Simulation summary

CuGaSn (R-3m)
functional: DFT-r2SCAN
electron occupation of the 3d subshell per copper atom: 9.7
mean energy of the filled copper 3d states measured from the Fermi level: -3.86 eV
electron occupation of the 4s subshell per gallium atom: 1.3
mean energy of the filled gallium 4s states measured from the Fermi level: -6.20 eV
electron occupation of the 4p subshell per gallium atom: 2.1
mean energy of the filled gallium 4p states measured from the Fermi level: -3.90 eV

C₈H₅F₃OS (P2₁/c)
functional: r²SCAN+rVV10
electron occupation of the 2p subshell per carbon atom: 2.6
VBM-referenced center of mass of the occupied C 2p partial DOS: -4.35 eV
electron occupation of the 1s subshell per hydrogen atom: 0.7
VBM-referenced center of mass of the occupied H 1s partial DOS: -4.96 eV
electron occupation of the 2p subshell per oxygen atom: 4.5
VBM-referenced center of mass of the occupied O 2p partial DOS: -3.59 eV

Na₂AuBi (Cmcm)
functional: r²SCAN+rVV10
electron occupation of the 5d subshell per gold atom: 9.8
VBM-referenced center of mass of the occupied Au 5d partial DOS: -4.02 eV
electron occupation of the 6s subshell per bismuth atom: 1.8
VBM-referenced center of mass of the occupied Bi 6s partial DOS: -10.67 eV
electron occupation of the 6p subshell per bismuth atom: 4.2
VBM-referenced center of mass of the occupied Bi 6p partial DOS: -1.87 eV

Sr₂CrN₃ (P-1)
functional: DFT-r2SCAN
electron occupation of the 3d subshell per chromium atom: 4.4
VBM-referenced center of mass of the occupied Cr 3d partial DOS: -3.64 eV
electron occupation of the 2p subshell per nitrogen atom: 4.3
VBM-referenced center of mass of the occupied N 2p partial DOS: -3.15 eV

Hf5ZrFe6 (Cmmm)
functional: DFT-r2SCAN
electron occupation of the 5d subshell per hafnium atom: 3.1
mean energy of the filled hafnium 5d states measured from the Fermi level: -2.27 eV
electron occupation of the 4d subshell per zirconium atom: 3.2
mean energy of the filled zirconium 4d states measured from the Fermi level: -2.25 eV
electron occupation of the 3d subshell per iron atom: 6.9
mean energy of the filled iron 3d states measured from the Fermi level: -1.52 eV

Hf₄Fe₂In₃Sn₂ (P2/m)
functional: DFT-r2SCAN
electron occupation of the 5d subshell per hafnium atom: 3.1
mean energy of the filled hafnium 5d states measured from the Fermi level: -2.41 eV
electron occupation of the 3d subshell per iron atom: 6.9
mean energy of the filled iron 3d states measured from the Fermi level: -2.08 eV
electron occupation of the 5s subshell per indium atom: 1.1
mean energy of the filled indium 5s states measured from the Fermi level: -6.15 eV

Ba2IrPdAl4 (Amm2)
functional: DFT-r2SCAN
electron occupation of the 3p subshell per aluminum atom: 2.4
mean energy of the filled aluminum 3p states measured from the Fermi level: -2.78 eV

Cs₂SnAs₂S₆ (P-3m1)
functional: r²SCAN+rVV10
electron occupation of the 5p subshell per cesium atom: 6.0
VBM-referenced center of mass of the occupied Cs 5p partial DOS: -7.89 eV
electron occupation of the 5s subshell per tin atom: 1.2
VBM-referenced center of mass of the occupied Sn 5s partial DOS: -8.14 eV
electron occupation of the 5p subshell per tin atom: 2.0
electron occupation of the 4s subshell per arsenic atom: 1.7

CaLaNiRh (Amm2)
functional: DFT-r2SCAN
electron occupation of the 4d subshell per rhodium atom: 8.6
mean energy of the filled rhodium 4d states measured from the Fermi level: -2.28 eV

CuTa₂(P₂O₇)₃ (P2₁/c)
functional: r²SCAN+U
electron occupation of the 2p subshell per oxygen atom: 5.0
VBM-referenced center of mass of the occupied O 2p partial DOS: -3.83 eV

Mn₃Cr₃W₂O₁₆ (P1)
functional: r²SCAN+U
electron occupation of the 3d subshell per manganese atom: 4.8
VBM-referenced center of mass of the occupied Mn 3d partial DOS: -4.74 eV
electron occupation of the 3d subshell per chromium atom: 4.1
VBM-referenced center of mass of the occupied Cr 3d partial DOS: -2.72 eV
electron occupation of the 5d subshell per tungsten atom: 2.9
VBM-referenced center of mass of the occupied W 5d partial DOS: -6.03 eV

K₂SrCd₂S₄ (C2/m)
functional: r²SCAN+rVV10
electron occupation of the 3p subshell per potassium atom: 6.0
VBM-referenced center of mass of the occupied K 3p partial DOS: -13.34 eV
electron occupation of the 4d subshell per cadmium atom: 10
VBM-referenced center of mass of the occupied Cd 4d partial DOS: -8.02 eV
electron occupation of the 3p subshell per sulfur atom: 5.3
VBM-referenced center of mass of the occupied S 3p partial DOS: -1.64 eV

MgTi₂Ta (P4/mmm)
functional: DFT-r2SCAN
electron occupation of the 3d subshell per titanium atom: 3.0
mean energy of the filled titanium 3d states measured from the Fermi level: -1.08 eV
electron occupation of the 5d subshell per tantalum atom: 4.3
mean energy of the filled tantalum 5d states measured from the Fermi level: -1.42 eV

Ba2NiRhZn6 (R-3m)
functional: DFT-r2SCAN
electron occupation of the 5p subshell per barium atom: 6.0
mean energy of the filled barium 5p states measured from the Fermi level: -14.04 eV
electron occupation of the 3d subshell per nickel atom: 9.1
mean energy of the filled nickel 3d states measured from the Fermi level: -1.93 eV
electron occupation of the 4d subshell per rhodium atom: 8.9
mean energy of the filled rhodium 4d states measured from the Fermi level: -2.49 eV

Ba₅Ta₄O₁₅ (P-3m1)
functional: DFT-r2SCAN
electron occupation of the 5p subshell per barium atom: 5.9
VBM-referenced center of mass of the occupied Ba 5p partial DOS: -10.20 eV
electron occupation of the 5d subshell per tantalum atom: 2.5
VBM-referenced center of mass of the occupied Ta 5d partial DOS: -3.20 eV
electron occupation of the 2p subshell per oxygen atom: 5.1
VBM-referenced center of mass of the occupied O 2p partial DOS: -1.90 eV

Rb₃ZnMn₂F₉ (P-3m1)
functional: r²SCAN+U
electron occupation of the 2p subshell per fluorine atom: 5.8
VBM-referenced center of mass of the occupied F 2p partial DOS: -3.83 eV

Y₃NiZn₃ (Imm2)
functional: DFT-r2SCAN
electron occupation of the 4d subshell per yttrium atom: 2.4
mean energy of the filled yttrium 4d states measured from the Fermi level: -1.73 eV
electron occupation of the 3d subshell per nickel atom: 8.9
mean energy of the filled nickel 3d states measured from the Fermi level: -1.88 eV
electron occupation of the 3d subshell per zinc atom: 9.9
mean energy of the filled zinc 3d states measured from the Fermi level: -7.29 eV

Mn₂Ti₃W(PO₄)₆ (R3)
functional: r²SCAN+U
electron occupation of the 3d subshell per manganese atom: 5.1
VBM-referenced center of mass of the occupied Mn 3d partial DOS: -4.01 eV
electron occupation of the 3d subshell per titanium atom: 1.9
VBM-referenced center of mass of the occupied Ti 3d partial DOS: -5.52 eV
electron occupation of the 5d subshell per tungsten atom: 3.9
VBM-referenced center of mass of the occupied W 5d partial DOS: -2.99 eV

Zr5Ga3S (P63/mcm)
functional: DFT-r2SCAN
electron occupation of the 3p subshell per sulfur atom: 4.4
mean energy of the filled sulfur 3p states measured from the Fermi level: -5.66 eV

LaY₂SnN (P4/mmm)
functional: DFT-r2SCAN
electron occupation of the 5s subshell per tin atom: 1.3
mean energy of the filled tin 5s states measured from the Fermi level: -7.76 eV
electron occupation of the 5p subshell per tin atom: 3.0
mean energy of the filled tin 5p states measured from the Fermi level: -2.49 eV
electron occupation of the 2p subshell per nitrogen atom: 4.0
mean energy of the filled nitrogen 2p states measured from the Fermi level: -3.85 eV

KRhH₂F₈ (P-1)
functional: r²SCAN+rVV10
electron occupation of the 3p subshell per potassium atom: 6.0
VBM-referenced center of mass of the occupied K 3p partial DOS: -10.53 eV
electron occupation of the 4d subshell per rhodium atom: 6.3
VBM-referenced center of mass of the occupied Rh 4d partial DOS: -4.64 eV
electron occupation of the 1s subshell per hydrogen atom: 0.2
VBM-referenced center of mass of the occupied H 1s partial DOS: -6.85 eV

AgAu₁₄Sn (P4/mmm)
functional: DFT-r2SCAN
electron occupation of the 4d subshell per silver atom: 9.9
mean energy of the filled silver 4d states measured from the Fermi level: -4.58 eV
electron occupation of the 5d subshell per gold atom: 9.8
mean energy of the filled gold 5d states measured from the Fermi level: -4.37 eV
electron occupation of the 5s subshell per tin atom: 1.6
mean energy of the filled tin 5s states measured from the Fermi level: -7.66 eV

RhIrZnSi (F-43m)
functional: DFT-r2SCAN
electron occupation of the 3p subshell per silicon atom: 2.9
mean energy of the filled silicon 3p states measured from the Fermi level: -5.86 eV

Sc8GaAl2 (Immm)
functional: DFT-r2SCAN
electron occupation of the 3p subshell per aluminum atom: 2.8
mean energy of the filled aluminum 3p states measured from the Fermi level: -1.92 eV

IrGa₃ (Cmcm)
functional: DFT-r2SCAN
electron occupation of the 5d subshell per iridium atom: 8.1
mean energy of the filled iridium 5d states measured from the Fermi level: -3.20 eV
electron occupation of the 4s subshell per gallium atom: 1.1
mean energy of the filled gallium 4s states measured from the Fermi level: -6.50 eV
electron occupation of the 4p subshell per gallium atom: 2.0
mean energy of the filled gallium 4p states measured from the Fermi level: -4.30 eV

C₁₃H₁₆N₂O₉ (P2₁)
functional: r²SCAN+rVV10
electron occupation of the 2p subshell per carbon atom: 2.4
VBM-referenced center of mass of the occupied C 2p partial DOS: -5.34 eV
electron occupation of the 1s subshell per hydrogen atom: 0.6
VBM-referenced center of mass of the occupied H 1s partial DOS: -5.42 eV
electron occupation of the 2p subshell per oxygen atom: 4.6
VBM-referenced center of mass of the occupied O 2p partial DOS: -3.52 eV

Cs₂Ac₂HfS₆ (C2/m)
functional: r²SCAN+rVV10
electron occupation of the 3p subshell per sulfur atom: 4.8
VBM-referenced center of mass of the occupied S 3p partial DOS: -1.23 eV

MnAu₆Ga (C2/m)
functional: DFT-r2SCAN
electron occupation of the 4p subshell per gallium atom: 2.5
mean energy of the filled gallium 4p states measured from the Fermi level: -4.31 eV

NbRhSi (Pnma)
functional: DFT-r2SCAN
electron occupation of the 4d subshell per niobium atom: 4.3
mean energy of the filled niobium 4d states measured from the Fermi level: -2.60 eV
electron occupation of the 4d subshell per rhodium atom: 8.3
mean energy of the filled rhodium 4d states measured from the Fermi level: -3.43 eV
electron occupation of the 3p subshell per silicon atom: 2.8
mean energy of the filled silicon 3p states measured from the Fermi level: -4.02 eV

Ti₆BAs₂ (P-62m)
functional: DFT-r2SCAN
electron occupation of the 4p subshell per arsenic atom: 3.9
mean energy of the filled arsenic 4p states measured from the Fermi level: -4.21 eV

Ca4RhO6 (R-3c)
functional: DFT-r2SCAN
electron occupation of the 4d subshell per rhodium atom: 7.0
mean energy of the filled rhodium 4d states measured from the Fermi level: -3.62 eV
electron occupation of the 2p subshell per oxygen atom: 5.2
mean energy of the filled oxygen 2p states measured from the Fermi level: -2.96 eV

Pd₉AuZn₂ (P4/mmm)
functional: DFT-r2SCAN
electron occupation of the 4d subshell per palladium atom: 9.4
mean energy of the filled palladium 4d states measured from the Fermi level: -2.51 eV
electron occupation of the 5d subshell per gold atom: 9.7
mean energy of the filled gold 5d states measured from the Fermi level: -4.17 eV
electron occupation of the 3d subshell per zinc atom: 10
mean energy of the filled zinc 3d states measured from the Fermi level: -6.97 eV